Calculated properties

Crystal; Symmetry; Functional; Result
Sr8RuIr3O16; I-4; r2SCAN meta-GGA; volume of the unit cell (Z = 2) 774.5 Å³
C48H20Cl4; P-1; rVV10; "cell volume V (Z = 1) 742.0 Å³; volume per atom 10.31 Å³"
Hf3NbCN3; No. 38; DFT (PBEsol); "volume of the unit cell (Z = 2) 182.2 Å³; volume per atom 11.39 Å³"
calcium palladium tin germanide Ca2Pd2SnGe3; No. 8; DFT (PBEsol); "cell volume V 315.5 Å³; number of formula units Z 2; volume per atom 19.72 Å³"
chalcopyrite AgAlSe2; -; DFT (PBEsol); "cell volume V 385.5 Å³; number of formula units Z 4"
As2GaN3; No. 156; MACE-MPA-0 (machine-learned potential); unit cell volume (Z = 2) 203.2 Å³
HgPSe2; No. 166; DFT (PBE); cell volume V (hexagonal axes, 12 atoms) 268.2 Å³
potassium telluride K2Te; No. 225; DFT (PBEsol); "volume of the conventional unit cell 524.2 Å³; number of formula units Z 4"
Pd2Pt3; I4/mmm; r2SCAN meta-GGA; "unit cell volume 151.4 Å³; number of atoms in the cell 10"
TiNb2CN2; P3m1; PET-OMAD-S (machine-learned potential); unit-cell volume (Z = 1) 61.91 Å³
V2NbCN2; No. 44; r2SCAN meta-GGA; "unit cell volume 247.6 Å³; number of formula units Z 4"
PtNi5Ge2Si4; No. 6; DFT (PBEsol); volume of the conventional unit cell (12 atoms) 148.4 Å³
GaAl3SbPAs2; Amm2; PET-OMat-S (machine-learned potential); unit cell volume (16 atoms) 389.8 Å³
hafnium zirconium gallium nitride Hf2Zr4Ga3N3; No. 1; r2SCAN meta-GGA; "unit cell volume 190.9 Å³; number of atoms in the cell 12"
indium copper oxide In2CuO4; No. 139; PET-OMat-S (machine-learned potential); "cell volume 167.1 Å³; number of atoms in the cell 14"
Cs2RbAsF6; No. 225; PET-MAD-S 1.6 (machine-learned potential); "unit cell volume (40 atoms) 837.3 Å³; volume per atom 20.93 Å³"
lithium aluminum germanide LiAlGe; No. 129; PET-OMat-S (machine-learned potential); "unit cell volume 110.5 Å³; number of formula units Z 2"
lead hafnium oxide PbHfO3; No. 161; r²SCAN+rVV10; "unit cell volume (hexagonal axes, 30 atoms) 420.6 Å³; volume per atom 14.02 Å³"
tin silicide SnSi7; No. 38; DFT-LDA; "unit cell volume 336.4 Å³; number of formula units Z 2"
hexagonal ZnTe; No. 186; DFT-LDA; "volume of the conventional unit cell 106.9 Å³; number of atoms in the cell 4"
MgZnO2; R3m; DFT (PBEsol); "volume of the conventional unit cell (hexagonal axes) 284.3 Å³; number of atoms in the cell 24"
In; R-3m; DFT (PBE); conventional cell volume (hexagonal axes, 9 atoms) 248.5 Å³
RbCsAg3AuP2; No. 8; DFT (PBEsol); "volume of the conventional unit cell (Z = 2) 500.3 Å³; volume per atom 31.27 Å³"
CuIn2PSe2; I-4m2; r²SCAN+rVV10; conventional cell volume (12 atoms) 295.8 Å³